Calculated properties

## Ir9RhW2 [P4/mmm, no. 123]
r²SCAN results
shortest W–Ir distance: 2.66 angstrom
distance between nearest iridium atoms: 2.71 angstrom
shortest Rh–Ir distance: 2.73 angstrom

## TiPd6In [P4/mmm]
r²SCAN results
distance between nearest palladium atoms: 2.73 angstrom
shortest Ti–Pd distance: 2.73 angstrom
shortest Pd–In distance: 2.79 angstrom